Calculated properties

crystal, symmetry, system, method, remark, result
BiIn2Au7, #65, -, HSE06, -, computed band gap 0.0 eV
Zr2LaNaO6, #44, -, r2SCAN shifted to the HSE06 gap, -, onset of direct absorption at 1 per μm 5.55 eV; computed onset above band gap 0.28 eV; onset of direct absorption at 10 per μm 5.73 eV; direct absorption at 589 nm 0.00 per μm; efficiency of an ideal solar cell 0.5 μm thick by direct absorption 0.0 %
Laves phase CsBi2, Fd-3m, -, r2SCAN+rVV10, -, permittivity at 633 nm (ε1) -11; permittivity at 633 nm (ε2) 2.9
Zn3PtBa, #221, -, r²SCAN, -, bulk modulus 71 GPa
Al2La4Ca, #166, -, r²SCAN, -, permittivity at 633 nm (ε1) -4.3; permittivity at 633 nm (ε2) 24
Ra2PoF8, #44, -, r2SCAN shifted to the HSE06 gap, -, refractive index at long wavelengths 1.69; electronic permittivity 2.84; refractive index at 589 nm 1.70; birefringence at long wavelengths 0.052; birefringence at 589 nm 0.055; Abbe number 55
VW2S3Se3, #8, ε_biax = +3% in the (100) plane, PBEsol+DMFT, -, largest lasting moment of a d shell in the paramagnet 0.352 μB; largest instantaneous moment of a d shell 1.825 μB; mass enhancement of the quasiparticles 1.234
Immm Sr2PdO3(001) on I4/mcm SrS2(112), -, -, r2SCAN+rVV10, -, work of separation 0.600 J/m²; shortest distance across 2.54 Å; interface dipole -1.20 eV
BeMg3O4, #8, -, PET-OMAD-S (machine-learned potential), -, volume 11 Å³ per atom
WRu3O8, #71, -, PBEsol, -, bulk modulus 274 GPa
CrAlMgS4, #74, -, r²SCAN, -, net magnetic moment 0.0 μB per atom
GaCsS2-mC16, -, -, r2SCAN+rVV10, -, "rms displacement at 298 K (Cs, a) 0.175 Å; rms displacement at 298 K (Cs, b) 0.157 Å; rms displacement at 298 K (Cs, c) 0.176 Å; rms displacement at 298 K (Ga, a) 0.133 Å; rms displacement at 298 K (Ga, b) 0.143 Å; rms displacement at 298 K (Ga, c) 0.102 Å"
In2Li2SiS6, #9, -, r²SCAN, -, gap slope with pressure -1.7 meV/GPa; computed gap slope with log volume 0.05 eV; computed least direct gap slope with log volume 0.05 eV; hydrostatic bulk modulus 29.7 GPa
IrY3B7, #63, -, r²SCAN, -, states at the Fermi level 0.21 per eV per atom
MoW3Te6Se2, #187, -, r2SCAN+rVV10, -, states at Fermi level with spin-orbit coupling 0.015 per eV per atom
Ga2SrSiO6, #15, -, r2SCAN + spin-orbit coupling, -, valence spin splitting 0.00 meV; valence spin splitting coefficient α 0.00 eV Å; conduction spin splitting 0.00 meV; conduction spin splitting coefficient α 0.00 eV Å
AlN, P42/mnm, "Be on Al's site, in the growth that favours it most", r2SCAN with HSE06 band edges, further charges may be stable, formation energy with Fermi level at valence band top (charge 0) 2.28 eV; formation energy with Fermi level at valence band top (charge -1) 3.82 eV
Pd5CoGe2Si, #38, (011) face, r²SCAN, -, surface energy 1.4 J/m²
ScCmCl6, #5, -, r2SCAN+rVV10, -, site moments (Cm) 6.67 μB
C16H15IN2, #2, -, r2SCAN+rVV10, -, hole mass (at 19° from the normal to the ab plane) 5.1 m_e; hole mass (at 17° from [1−10]) 14 m_e; hole mass (at 11° from [110]) 33 m_e
CrMgCs2S4, #70, -, r2SCAN+rVV10, -, volume 31 Å³ per atom
Co2SnAs, P21/c, -, r2SCAN+rVV10, the magnetic order is undecided, largest atomic moment 0.42 μB; magnetisation 0.00 T; size of the spin polarisation at Fermi level 0.00 %; lead of parallel spins over the best other order -2 meV per magnetic atom
Be2Fe3Si3, #123, -, PBEsol, -, net magnetic moment 0.0 μB per atom
Ba3As2P4N8O6, P-1, -, r²SCAN, -, lattice constant a 6.397 Å; lattice constant b 7.497 Å; lattice constant c 7.528 Å; density 4.702 g/cm³; mean distance to the nearest neighbour 1.754 Å; shortest distance from Ba to its first shell of neighbours 2.753 Å